Q: What does r2SCAN+rVV10 give for a cubic Ir(111)/hexagonal Ti2AlC(0001) junction?
A: The W_sep is 6.31 J m-2, the closest atomic contact across the interface is 2.48 angstrom and the work function difference (Ir minus Ti2AlC) is 0.826 eV.

Task: estimate the r2SCAN+rVV10 result for a monoclinic As2Te3(100)/orthorhombic Ta3N5(001) junction, coincidence cell 2.
Answer: W_sep 0.416 J m-2, closest atomic contact across the interface 2.93 angstrom and interface dipole potential -0.459 eV

Task: estimate the r2SCAN+rVV10 result for P-62m SrAs(10-10) on Fm-3m CaSe(100).
Answer: W_sep 0.77 J m-2, closest atomic contact across the interface 2.99 angstrom and interface dipole potential -0.29 eV

Task: estimate the r2SCAN+rVV10 result for Fm-3m Pt(111) on F-43m AlSb(111)B, fit 3 (remark: this method failed a lab check: work of separation).
Answer: W_sep 3.55 J m-2

Task: estimate the r2SCAN+rVV10 result for a cubic Rb2O(100)/rhombohedral NaTlO2(10-14) junction.
Answer: W_sep 0.477 J m-2, closest atomic contact across the interface 2.84 angstrom and interface dipole potential -2.61 eV

Task: estimate the r2SCAN+rVV10 result for I4/mmm HfH2(101) on P41212 TeO2(101) (remark: this method failed a lab check: work of separation).
Answer: W_sep 3.70 J m-2

Q: What does r2SCAN+rVV10 give for P4/mmm TiAl(110) on Pm-3m VTc(110)?
A: The W_sep is 4.18 J m-2, the closest atomic contact across the interface is 2.32 angstrom and the work function difference (TiAl minus VTc) is -0.74 eV.

Task: estimate the r2SCAN+rVV10 result for a fcc Au(111)/trigonal CaMg2As2(0001) junction (remark: this method failed a lab check: work of separation).
Answer: W_sep 1.39 J m-2

Task: estimate the r2SCAN+rVV10 result for I4/mmm Pt2Si(112) on F-43m GaAs(110) (remark: this method failed a lab check: work of separation).
Answer: W_sep 1.71 J m-2

Task: estimate the r2SCAN+rVV10 result for a tetragonal SnO(001)/c-BN(100) junction, coincidence cell 2.
Answer: W_sep 1.88 J m-2, closest atomic contact across the interface 2.32 angstrom and interface dipole potential -2.44 eV

Task: estimate the r2SCAN+rVV10 result for Al3Sc(111) on Ta2B(101) (CuAl2 structure) (remark: this method failed its lab check).
Answer: W_sep 3.63 J m-2, work of adhesion (lesser of the work of separation and twice the metal surface energy) 3.00 J m-2 and Young contact angle θY 0 degrees

Q: What does r2SCAN+rVV10 give for a rhombohedral InSe(0001)/hexagonal MoS2(0001) junction?
A: The W_sep is 0.24 J m-2, the closest atomic contact across the interface is 3.38 angstrom and the interface dipole potential is 0.03 eV.

Task: estimate the r2SCAN+rVV10 result for a tetragonal TiAlN2(001) [rock salt (100)]/tetragonal Bi2O2Se(103) junction (remark: this method failed a lab check: work of separation).
Answer: W_sep 1.94 J m-2

Q: What does r2SCAN+rVV10 give for Fm-3m Au(111) on R-3m Bi2Te2Se(0001) (remark: this method failed a lab check: work of separation)?
A: The W_sep is 0.697 J m-2.

Task: estimate the r2SCAN+rVV10 result for a tetragonal La2O2Te(103)/monoclinic SrBi2O4(100) junction.
Answer: W_sep 0.44 J m-2, closest atomic contact across the interface 2.71 angstrom and interface dipole potential 0.55 eV

Q: What does r2SCAN+rVV10 give for V(110) on MgO(110) (rock salt structure) (remark: this method failed a lab check: a work of adhesion's change between two substrates)?
A: The W_sep is 3.02 J m-2, the work of adhesion (lesser of the work of separation and twice the metal surface energy) is 3.02 J m-2 and the Young contact angle θY is 88.1 degrees.

Task: estimate the r2SCAN+rVV10 result for a rhombohedral GeSb2Te4(0001)/cubic BaTe(100) junction.
Answer: W_sep 0.36 J m-2, closest atomic contact across the interface 3.74 angstrom and interface dipole potential 0.40 eV

Task: estimate the r2SCAN+rVV10 result for F-43m BN(110) on P-3m1 Pr2O2Se(0001).
Answer: W_sep 1.72 J m-2, closest atomic contact across the interface 1.50 angstrom and interface dipole potential 2.08 eV

Task: estimate the r2SCAN+rVV10 result for a tetragonal Mo2B(101)/orthorhombic YFeO3(001) junction (remark: this method failed a lab check: work of separation).
Answer: W_sep 2.73 J m-2

Q: What does r2SCAN+rVV10 give for Pnma SrTa2O6(101) on R-3m Ba3Nb2O8(01-12)?
A: The W_sep is 1.47 J m-2, the closest atomic contact across the interface is 2.00 angstrom and the interface dipole potential is 0.578 eV.

Q: What does r2SCAN+rVV10 give for an orthorhombic Ir3Si4(100)/orthorhombic InS(101) junction (remark: this method failed a lab check: work of separation)?
A: The W_sep is 1.75 J m-2.

Q: What does r2SCAN+rVV10 give for P63/mmc Hf2S(0001) on Fm-3m CaS(100) (remark: this method failed a lab check: work of separation)?
A: The W_sep is 1.11 J m-2.

Q: What does r2SCAN+rVV10 give for a fcc Pt(111)/fcc Ag(111) junction?
A: The W_sep is 3.06 J m-2, the closest atomic contact across the interface is 2.65 angstrom and the work function difference (Pt minus Ag) is 1.35 eV.

Task: estimate the r2SCAN+rVV10 result for Bi(0001) in contact with bixbyite-structured In2O3(110) (remark: this method failed a lab check: a work of adhesion's change between two substrates).
Answer: W_sep 0.63 J m-2, work of adhesion (lesser of the work of separation and twice the metal surface energy) 0.62 J m-2 and Young contact angle θY 0 degrees

Q: What does r2SCAN+rVV10 give for RuAl(110) in contact with SrF2(110) (remark: this method failed a lab check: a work of adhesion's change between two substrates)?
A: The W_sep is 0.540 J m-2, the work of adhesion (lesser of the work of separation and twice the metal surface energy) is 0.537 J m-2 and the Young contact angle θY is 143 degrees.

Task: estimate the r2SCAN+rVV10 result for a tetragonal PrOBr(001)/cubic Lu2O3(110) junction.
Answer: W_sep 0.32 J m-2, closest atomic contact across the interface 3.05 angstrom and interface dipole potential -0.06 eV

Task: estimate the r2SCAN+rVV10 result for P42/mnm ZnF2(100) on Immm Rb2PtS2(001), fit 2.
Answer: W_sep 0.379 J m-2, closest atomic contact across the interface 2.71 angstrom and interface dipole potential 2.61 eV

Q: What does r2SCAN+rVV10 give for a cubic AgBr(100)/hexagonal CuScO2(11-20) junction?
A: The W_sep is 0.829 J m-2, the closest atomic contact across the interface is 2.52 angstrom and the interface dipole potential is 0.877 eV.

Q: What does r2SCAN+rVV10 give for a rock-salt InTe(111)/cubic CdF2(111) junction (remark: this method failed a lab check: work of separation)?
A: The W_sep is 0.596 J m-2.

Q: What does r2SCAN+rVV10 give for a hexagonal CuAlO2(10-10)/tetragonal AlInAs2(001) [zincblende (100)] junction?
A: The W_sep is 0.51 J m-2, the closest atomic contact across the interface is 2.34 angstrom and the interface dipole potential is -0.56 eV.

Q: What does r2SCAN+rVV10 give for a trigonal TiTe2(0001)/cubic BaSe(100) junction (remark: this method failed a lab check: work of separation)?
A: The W_sep is 0.393 J m-2.

Q: What does r2SCAN+rVV10 give for P42/mnm TiO2(100) on R-3m SrZrN2(10-14)?
A: The W_sep is 0.722 J m-2, the closest atomic contact across the interface is 2.47 angstrom and the interface dipole potential is 2.06 eV.